compound  space group  method  remark  result
Sr13Ir2  P-1  DFT-r2SCAN  -  single-crystal elastic constant C24 -0.6 GPa; single-crystal elastic constant C25 -1.4 GPa; single-crystal elastic constant C26 -2.3 GPa; single-crystal elastic constant C34 0.0 GPa; single-crystal elastic constant C35 2.3 GPa; single-crystal elastic constant C36 0.9 GPa
TiSnS3  Pnma, no. 62  r2SCAN+rVV10  -  single-crystal elastic constant C44 18.7 GPa; single-crystal elastic constant C55 25.6 GPa; single-crystal elastic constant C66 30.4 GPa
Zr3Ga2  P4/mbm, no. 127  DFT-r2SCAN  -  single-crystal elastic constant C11 216 GPa; single-crystal elastic constant C12 61.4 GPa; single-crystal elastic constant C13 85.3 GPa; single-crystal elastic constant C33 155 GPa; single-crystal elastic constant C44 90.1 GPa; single-crystal elastic constant C66 73.4 GPa
Sr2PrSbO6  P2_1/c, no. 14  DFT-r2SCAN  -  single-crystal elastic constant C46 9.6 GPa
GdTi6Sn4  R-3m, no. 166  DFT-r2SCAN  -  single-crystal elastic constant C11 185 GPa; single-crystal elastic constant C12 52.9 GPa; single-crystal elastic constant C13 50.3 GPa; single-crystal elastic constant C33 232 GPa; single-crystal elastic constant C44 41.4 GPa; single-crystal elastic constant C14 -12.9 GPa
AgNiIrF6  P-31c  r2SCAN+U  -  single-crystal elastic constant C11 101 GPa; single-crystal elastic constant C12 63.8 GPa; single-crystal elastic constant C13 46.9 GPa; single-crystal elastic constant C33 51.2 GPa; single-crystal elastic constant C44 16.6 GPa; single-crystal elastic constant C15 3.7 GPa
Sn3TeSeS  P2_1/m, no. 11  r2SCAN+rVV10  -  single-crystal elastic constant C44 23.9 GPa; single-crystal elastic constant C55 14.9 GPa; single-crystal elastic constant C66 23.8 GPa; single-crystal elastic constant C15 4.8 GPa; single-crystal elastic constant C25 -4.9 GPa; single-crystal elastic constant C35 -3.8 GPa
LaNi2Si  P6_3/mmc, no. 194  DFT-r2SCAN  -  single-crystal elastic constant C11 208 GPa; single-crystal elastic constant C12 86.8 GPa; single-crystal elastic constant C13 68.2 GPa; single-crystal elastic constant C33 157 GPa; single-crystal elastic constant C44 15.8 GPa
NiCrV4O12  P1, no. 1  r2SCAN+U  -  single-crystal elastic constant C24 4.5 GPa; single-crystal elastic constant C25 -6.6 GPa; single-crystal elastic constant C26 18.2 GPa; single-crystal elastic constant C34 0.7 GPa; single-crystal elastic constant C35 11.4 GPa; single-crystal elastic constant C36 -8.8 GPa
YScGe2O7  C2, no. 5  DFT-r2SCAN  -  single-crystal elastic constant C11 264 GPa; single-crystal elastic constant C12 98.4 GPa; single-crystal elastic constant C13 113 GPa; single-crystal elastic constant C22 175 GPa; single-crystal elastic constant C23 108 GPa; single-crystal elastic constant C33 205 GPa
C9H6EuN3O7  P-1, no. 2  r2SCAN+rVV10  -  single-crystal elastic constant C44 21.1 GPa; single-crystal elastic constant C55 8.4 GPa; single-crystal elastic constant C66 18.3 GPa; single-crystal elastic constant C14 -6.8 GPa; single-crystal elastic constant C15 2.0 GPa; single-crystal elastic constant C16 -13.2 GPa
MnFe6Ge6  P6/mmm, no. 191  DFT-r2SCAN  -  single-crystal elastic constant C11 250 GPa; single-crystal elastic constant C12 82.7 GPa; single-crystal elastic constant C13 46.7 GPa; single-crystal elastic constant C33 274 GPa; single-crystal elastic constant C44 49.5 GPa
MgInAlS4  Imma, no. 74  DFT-r2SCAN  -  single-crystal elastic constant C11 140 GPa; single-crystal elastic constant C12 40.2 GPa; single-crystal elastic constant C13 64.0 GPa; single-crystal elastic constant C22 148 GPa; single-crystal elastic constant C23 66.3 GPa; single-crystal elastic constant C33 121 GPa
Pd8Cu2Sn  C2/m, no. 12  DFT-r2SCAN  -  single-crystal elastic constant C46 0.5 GPa
NaSrFeF6  P2_12_12_1, no. 19  r2SCAN+U  -  single-crystal elastic constant C44 18.5 GPa; single-crystal elastic constant C55 25.0 GPa; single-crystal elastic constant C66 16.5 GPa
Mn5O9F  P1, no. 1  r2SCAN+U+rVV10  -  single-crystal elastic constant C11 52.5 GPa; single-crystal elastic constant C12 38.1 GPa; single-crystal elastic constant C13 45.8 GPa; single-crystal elastic constant C22 317 GPa; single-crystal elastic constant C23 69.6 GPa; single-crystal elastic constant C33 275 GPa
BaAl4  I4/mmm  DFT-r2SCAN  -  single-crystal elastic constant C11 98.2 GPa; single-crystal elastic constant C12 25.5 GPa; single-crystal elastic constant C13 32.3 GPa; single-crystal elastic constant C33 115 GPa; single-crystal elastic constant C44 35.7 GPa; single-crystal elastic constant C66 40.7 GPa
HgCd4Se5  P3m1, no. 156  r2SCAN+rVV10  -  single-crystal elastic constant C11 72.8 GPa; single-crystal elastic constant C12 47.4 GPa; single-crystal elastic constant C13 40.0 GPa; single-crystal elastic constant C33 83.0 GPa; single-crystal elastic constant C44 11.6 GPa; single-crystal elastic constant C14 0.1 GPa
Ti3Rh4Zn  P4/mmm, no. 123  DFT-r2SCAN  elastically unstable  single-crystal elastic constant C11 302 GPa; single-crystal elastic constant C12 132 GPa; single-crystal elastic constant C13 175 GPa; single-crystal elastic constant C33 265 GPa; single-crystal elastic constant C44 80.5 GPa; single-crystal elastic constant C66 -37.8 GPa
Ba2Ir2Ge2B  C2/m  DFT-r2SCAN  -  single-crystal elastic constant C44 33.3 GPa; single-crystal elastic constant C55 26.8 GPa; single-crystal elastic constant C66 26.3 GPa; single-crystal elastic constant C15 2.5 GPa; single-crystal elastic constant C25 7.3 GPa; single-crystal elastic constant C35 -8.7 GPa
LaNiCuGe2  P4/nmm, no. 129  DFT-r2SCAN  -  single-crystal elastic constant C11 199 GPa; single-crystal elastic constant C12 49.5 GPa; single-crystal elastic constant C13 84.5 GPa; single-crystal elastic constant C33 172 GPa; single-crystal elastic constant C44 74.7 GPa; single-crystal elastic constant C66 46.2 GPa
RbMnF4·H2O  C2/c, no. 15  r2SCAN+U  -  single-crystal elastic constant C46 0.2 GPa
ZnGa2Te3Se  P1, no. 1  r2SCAN+rVV10  -  single-crystal elastic constant C11 59.9 GPa; single-crystal elastic constant C12 27.8 GPa; single-crystal elastic constant C13 30.3 GPa; single-crystal elastic constant C22 58.4 GPa; single-crystal elastic constant C23 30.3 GPa; single-crystal elastic constant C33 60.6 GPa
Ti3Rh3Ga2  R3m, no. 160  DFT-r2SCAN  -  single-crystal elastic constant C11 318 GPa; single-crystal elastic constant C12 126 GPa; single-crystal elastic constant C13 113 GPa; single-crystal elastic constant C33 315 GPa; single-crystal elastic constant C44 83.4 GPa; single-crystal elastic constant C14 -17.7 GPa